Calculated properties

vdW-DF2 gives RuP (space group C2/m) a volume of the unit cell of 121.7 Å³, a number of formula units Z of 4 and a volume per atom of 15.21 Å³.